LaMoO4 (space group Cmcm) | r²SCAN+U and HSE06 | electronic dielectric constant: 4.19 | ionic contribution to the dielectric constant: 12.9 | refraction index: 2.05 | birefringence magnitude: 0.189 | below-gap reflectance: 0.118 | electronic polarizability: 11.3 Å³ per formula unit
K5La4Si4O16F (space group I-4) | HSE06 hybrid DFT | electronic dielectric constant: 2.98 | refraction index: 1.73 | birefringence magnitude: 0.003 | below-gap reflectance: 0.071 | electronic polarizability: 41.2 Å³ per formula unit
RuSbO4 (space group I41md) | HSE06 hybrid DFT | electronic dielectric constant: 5.93 | refraction index: 2.44 | birefringence magnitude: 0.165 | below-gap reflectance: 0.175 | electronic polarizability: 10.0 Å³ per formula unit
Ca3Bi2 (space group P-3m1) | r²SCAN and r²SCAN+rVV10 | electronic dielectric constant: 9.02 | ionic contribution to the dielectric constant: 6.53 | refraction index: 3.00 | birefringence magnitude: 0.181 | below-gap reflectance: 0.250 | electronic polarizability: 30.4 Å³ per formula unit
Gd4B4O11F2 (space group C2/c) | HSE06 hybrid DFT | electronic dielectric constant: 3.44 | refraction index: 1.86 | birefringence magnitude: 0.041 | below-gap reflectance: 0.090 | electronic polarizability: 23.2 Å³ per formula unit
Y2GeWO8 (space group I-4) | r2SCAN meta-GGA | electronic dielectric constant: 4.19 | ionic contribution to the dielectric constant: 12.2 | refraction index: 2.05 | birefringence magnitude: 0.065 | below-gap reflectance: 0.118 | electronic polarizability: 17.6 Å³ per formula unit
Ba3Zr2MoO9 (space group C2/m) | r²SCAN+U and HSE06 | electronic dielectric constant: 4.77 | ionic contribution to the dielectric constant: 31.8 | refraction index: 2.18 | birefringence magnitude: 0.022 | below-gap reflectance: 0.138 | electronic polarizability: 28.8 Å³ per formula unit
CaMn2PN (space group Cmcm) | r²SCAN and HSE06 | electronic dielectric constant: 11.3 | ionic contribution to the dielectric constant: 5.41 | refraction index: 3.36 | birefringence magnitude: 0.323 | below-gap reflectance: 0.293 | electronic polarizability: 13.4 Å³ per formula unit
winstanleyite (titanium tellurite) | HSE06 hybrid DFT | electronic dielectric constant: 4.53 | min ω_opt(Γ): 9 1/cm | highest zone-centre vibrational frequency including the LO shift: 893 1/cm
cubic copper(I) nitride | r2SCAN meta-GGA | electronic dielectric constant: 12.5 | ionic contribution to the dielectric constant: 0.36 | refraction index: 3.54 | birefringence magnitude: 0.000 | below-gap reflectance: 0.313 | electronic polarizability: 10.3 Å³ per formula unit
Au2B2Se3S (space group C2) | HSE06 hybrid DFT | electronic dielectric constant: 9.18 | refraction index: 3.03 | birefringence magnitude: 0.201 | below-gap reflectance: 0.254 | electronic polarizability: 25.3 Å³ per formula unit
Zn(IO3)2 (zinc iodate) (space group P21) | HSE06 hybrid DFT | electronic dielectric constant: 3.63 | refraction index: 1.90 | birefringence magnitude: 0.151 | below-gap reflectance: 0.097 | electronic polarizability: 14.9 Å³ per formula unit